1. zirconium monogermanide (Fm$\bar{3}$m): PBEsol total spin moment 0.00 μB/formula unit
2. GeB$_2$O$_3$(OH)$_2$ (Cm): r²SCAN magnetic moment 0.00 μB/formula unit
3. Mo$_3$Be (Pm$\bar{3}$n): PBE total magnetic moment per formula unit 0.00 μB
4. CrCuTe$_4$ (P2/m): r²SCAN (remark: other calculations of this phase find no net moment) net magnetic moment per formula unit 2.91 μB
5. CrIn2S4 (Imma): HSE06 (remark: other calculations of this phase find no net moment) total magnetic moment 3.54 μB per formula unit
6. TaB$_3$ (C2/m): r²SCAN magnetic moment 0.00 μB/formula unit
7. Mn$_2$PAs (Pmc2$_1$): PBEsol (remark: another spin order may be lower) magnetic moment per formula unit 2.95 μB
8. CsRbNiO$_2$ (Cmcm): r2SCAN+rVV10 (remark: another spin order may be lower) magnetic moment 2.0 μB/formula unit
9. Th$_3$B$_2$C$_3$ (P2/m): PBEsol net magnetic moment 0.00 μB/formula unit
10. BaAl$_2$TeO$_6$ (P$\bar{1}$): r²SCAN total magnetic moment 0.00 μB per formula unit
11. Cu$_2$GaAlS$_4$ (I$\bar{4}$2m): PBEsol total magnetic moment per formula unit 0.00 μB
12. Mn3PdPt2Ni6 (C2/m): AM05 (remark: another spin order may be lower) total spin moment 14.42 μB per formula unit
13. NiPt$_3$Pd$_2$Au$_2$ (Fmm2): revPBE (remark: another spin order may be lower) total spin moment per formula unit 1.56 μB
14. Mn$_2$FeHf$_3$Sb$_6$ (P$\bar{3}$1m): HSE06 (remark: another spin order may be lower) total spin moment 12.74 μB per formula unit
15. SrZnVF$_7$ (C2): r²SCAN (remark: another spin order may be lower) total spin moment 2.0 μB per formula unit
16. RhNi$_3$ (Pmmn): r²SCAN (remark: another spin order may be lower) magnetic moment 3.48 μB/formula unit
17. La$_2$NiSn$_4$ (Amm2): r²SCAN total magnetic moment 0.00 μB/formula unit
18. FeClF2 (P4/mmm): r2SCAN+U total magnetic moment per formula unit 0.00 μB
19. YbWF6 (P-1): r2SCAN+U magnetic moment 2.0 μB/formula unit
20. Sr11P6O2 (C2): r²SCAN magnetic moment 0.00 μB per formula unit
21. Mn$_3$Cr$_2$O$_6$ (C2/m): r2SCAN+U (remark: the magnetic order is undecided) magnetic moment 11.0 μB per formula unit
22. Zn$_4$Se$_3$S (I$\bar{4}$2m): r²SCAN net moment 0.00 μB/formula unit
23. LiZrGa2 (P4/mmm): r²SCAN net moment 0.00 μB per formula unit
24. EuNi4Cu (P6/mmm): r²SCAN net magnetic moment 5.12 μB/formula unit